{"compound": "ZrNiRhIn", "space_group": "F-43m, #216", "method": "r2SCAN", "indium 5s occupation number per atom": 1.1, "mean energy of the filled indium 5s states measured from the Fermi level [eV]": -6.75, "indium 5p occupation number per atom": 2.5, "mean energy of the filled indium 5p states measured from the Fermi level [eV]": -3.25}
{"compound": "Mn3Fe(PO4)4", "space_group": "Cm, #8", "method": "r2SCAN+U", "oxygen 2p occupation number per atom": 5.0, "oxygen 2p band centre (filled states only, valence band top at zero) [eV]": -3.39}
{"compound": "BaNi3", "space_group": "P63/mmc", "method": "r2SCAN", "barium 5p occupation number per atom": 6.0, "mean energy of the filled barium 5p states measured from the Fermi level [eV]": -13.61, "nickel 3d occupation number per atom": 8.9, "mean energy of the filled nickel 3d states measured from the Fermi level [eV]": -1.64}
{"compound": "Pd2MnIn", "space_group": "Fm-3m", "method": "r2SCAN", "palladium 4d occupation number per atom": 9.4, "mean energy of the filled palladium 4d states measured from the Fermi level [eV]": -3.31, "manganese 3d occupation number per atom": 5.4, "mean energy of the filled manganese 3d states measured from the Fermi level [eV]": -3.40, "indium 5s occupation number per atom": 1.2, "mean energy of the filled indium 5s states measured from the Fermi level [eV]": -6.47}
{"compound": "ordered Hf0.5Zr0.5PdCuGa", "space_group": "P-4m2, #115", "method": "r2SCAN", "copper 3d occupation number per atom": 9.7, "mean energy of the filled copper 3d states measured from the Fermi level [eV]": -3.37, "gallium 4s occupation number per atom": 1.2, "mean energy of the filled gallium 4s states measured from the Fermi level [eV]": -7.10, "gallium 4p occupation number per atom": 2.7, "mean energy of the filled gallium 4p states measured from the Fermi level [eV]": -3.15}
{"compound": "Mo4O4(PO4)5", "space_group": "Cc, #9", "method": "r2SCAN+U", "molybdenum 4d occupation number per atom": 3.4, "molybdenum 4d band centre (filled states only, valence band top at zero) [eV]": -5.37, "phosphorus 3p occupation number per atom": 1.0, "phosphorus 3p band centre (filled states only, valence band top at zero) [eV]": -6.31, "oxygen 2p occupation number per atom": 4.9, "oxygen 2p band centre (filled states only, valence band top at zero) [eV]": -4.00}
{"compound": "Ca2SnGeN4", "space_group": "Pmn21", "method": "r2SCAN", "germanium 4p occupation number per atom": 1.2, "germanium 4p band centre (filled states only, valence band top at zero) [eV]": -3.40, "nitrogen 2p occupation number per atom": 4.5, "nitrogen 2p band centre (filled states only, valence band top at zero) [eV]": -1.80}
{"compound": "BaSrMgTe3", "space_group": "Pnma", "method": "r2SCAN+rVV10", "barium 5p occupation number per atom": 6.0, "barium 5p band centre (filled states only, valence band top at zero) [eV]": -12.83, "tellurium 5s occupation number per atom": 1.9, "tellurium 5s band centre (filled states only, valence band top at zero) [eV]": -9.94, "tellurium 5p occupation number per atom": 5.4, "tellurium 5p band centre (filled states only, valence band top at zero) [eV]": -1.50}
{"compound": "Na6HgF12", "space_group": "R-3, #148", "method": "r2SCAN", "mercury 5d occupation number per atom": 9.3, "mean energy of the filled mercury 5d states measured from the Fermi level [eV]": -6.49, "fluorine 2p occupation number per atom": 5.6, "mean energy of the filled fluorine 2p states measured from the Fermi level [eV]": -2.31}
{"compound": "FePtPaO6", "space_group": "P-31c, #163", "method": "r2SCAN+U", "protactinium 5f occupation number per atom": 1.6, "protactinium 5f band centre (filled states only, valence band top at zero) [eV]": -2.13, "oxygen 2p occupation number per atom": 4.8, "oxygen 2p band centre (filled states only, valence band top at zero) [eV]": -2.99}
{"compound": "Ag7BiF12", "space_group": "R-3, #148", "method": "r2SCAN", "fluorine 2p occupation number per atom": 5.7, "mean energy of the filled fluorine 2p states measured from the Fermi level [eV]": -3.91}
{"compound": "Na3GeSe3", "space_group": "P2_1/c, #14", "method": "r2SCAN+rVV10", "germanium 4s occupation number per atom": 1.3, "germanium 4s band centre (filled states only, valence band top at zero) [eV]": -9.01, "germanium 4p occupation number per atom": 2.4, "selenium 4p occupation number per atom": 4.9, "selenium 4p band centre (filled states only, valence band top at zero) [eV]": -1.60}